CrBi$_{2}$SbS$_{6}$ (R$\bar{3}$m) by r²SCAN+rVV10 => cell volume (hexagonal axes, 30 atoms) 668.4 Å³
SrN$_{6}$ (Fddd) by SCAN+rVV10 => unit cell volume 813.4 Å³, number of atoms in the cell 56, volume per atom 14.53 Å³
Zn$_{2}$RhY$_{3}$ (P4/mmm) by PET-OMat-S (machine-learned potential) => unit cell volume 131.6 Å³, number of atoms in the cell 6, volume per atom 21.93 Å³
CuRb$_{2}$Sb (Cmcm) by r²SCAN => conventional cell volume 581.1 Å³, number of formula units Z 4, volume per atom 36.32 Å³
BaSrZr2O6 (Pmm2) by GGA-PBEsol => unit cell volume 143.8 Å³, number of formula units Z 1, volume per atom 14.38 Å³
Al$_{4}$LuBaGe$_{4}$ (P2/m) by SevenNet-0 (machine-learned potential) => volume of the conventional unit cell (10 atoms) 229.6 Å³
Rh by GGA-PBE => volume of the conventional unit cell (4 atoms) 56.82 Å³
WTi$_{2}$Hf$_{3}$ (Cmmm) by GGA-PBEsol => cell volume V 225.7 Å³, number of atoms in the cell 12
AgInS2 (R-3m) by PET-OMat-S (machine-learned potential) => unit cell volume (hexagonal axes) 243.8 Å³, number of formula units Z 3
HfWO4 (P21/c) by r²SCAN => conventional cell volume 281.3 Å³, number of formula units Z 4
Pd$_{5}$MnGe (P4/mmm) by r²SCAN => volume of the unit cell (Z = 1) 108.5 Å³
HgPb$_{5}$Se$_{6}$ (C2/m) by HSE => unit cell volume 683.0 Å³, number of atoms in the cell 24
V$_{6}$O$_{13}$ (C2/m) by revPBE => unit-cell volume (38 atoms) 453.3 Å³
Ru$_{3}$Si (Fm$\bar{3}$m) by r²SCAN+rVV10 => cell volume V 215.4 Å³, number of formula units Z 4
ReMoS$_{2}$Te$_{2}$ (Imm2) by GGA-PBEsol => volume of the conventional unit cell 512.0 Å³, number of formula units Z 4
TaSi$_{2}$ (Cmcm) by MS0 => unit-cell volume 177.6 Å³, number of atoms in the cell 12, volume per atom 14.80 Å³
MnCoAl2 (P4/mmm) by GGA-PBEsol => volume of the unit cell 47.70 Å³, number of atoms in the cell 4
Zr$_{2}$Hf$_{2}$CN$_{3}$ (R$\bar{3}$m) by GGA-PBE => unit cell volume (hexagonal axes) 291.7 Å³, number of atoms in the cell 24
Fe$_{3}$Ba$_{8}$N$_{8}$ (C2/m) by r²SCAN => cell volume 842.8 Å³, number of formula units Z 2
SrAu2Ge2 (Fmmm) by SevenNet-l3i5 (machine-learned potential) => volume of the conventional unit cell (Z = 4) 447.1 Å³
Sc3ZnC (Cmcm) by r²SCAN => volume of the conventional unit cell (Z = 4) 361.0 Å³
Lu$_{3}$NaO$_{5}$ (Cm) by r²SCAN+rVV10 => cell volume (Z = 2) 246.2 Å³
3R-MoSSe (R3m) by DFT-LDA => volume of the conventional unit cell (hexagonal axes, 9 atoms) 165.4 Å³
Al$_{17}$Zn$_{2}$Hf$_{4}$Li (Cmmm) by r²SCAN => unit cell volume 787.7 Å³, number of atoms in the cell 48, volume per atom 16.41 Å³
F (Fmmm) by HSE06+D3 => volume of the conventional unit cell (8 atoms) 127.6 Å³
Al$_{3}$Ga$_{2}$AgMg$_{3}$ (P$\bar{6}$2m) by SevenNet-0 (machine-learned potential) => unit-cell volume (9 atoms) 169.7 Å³
BaS$_{3}$ (P$\bar{4}$2$_{1}$m) by PET-OMat-S (machine-learned potential) => unit cell volume 206.6 Å³, number of atoms in the cell 8
Sc5GaN6 (P2/m) by GGA-PBEsol => volume of the conventional unit cell 131.2 Å³, number of atoms in the cell 12
Cu2AlInSe4 (I-4) by r²SCAN => unit cell volume (16 atoms) 368.9 Å³
Cr5O12 (R-3) by r²SCAN+U => unit-cell volume (hexagonal axes) 1491 Å³, number of atoms in the cell 102, volume per atom 14.62 Å³
simple cubic Se (Pm$\bar{3}$m) by DFT-LDA => cell volume 21.30 Å³, number of atoms in the cell 1, volume per atom 21.30 Å³
BeHgSe$_{2}$ (I$\bar{4}$2d) by r²SCAN+rVV10 => volume of the conventional unit cell (Z = 4) 353.6 Å³